DFT results

As$_{2}$In$_{2}$ORb$_{2}$ (space group C2/m), element: In by PBEsol, harmonic → PBEsol rms displacement of In along one axis at 298 K 0.109 Å